* monoclinic Cs₂H₆TeO₆Cl₂ (space group P2₁/c), hole carriers: HSE06 + spin-orbit coupling (remark: The holes are so heavy that they may hop rather than move in bands, which the calculation assumes) highest power factor over relaxation time (300 K) 4.5 ×10¹⁰ W/(m K² s), highest power factor over relaxation time (600 K) 3.7 ×10¹⁰ W/(m K² s), highest power factor over relaxation time (900 K) 3.2 ×10¹⁰ W/(m K² s)
* rhombohedral CaPbLa₂O₆ (space group R3): r2SCAN mean electron effective mass 0.89 m_e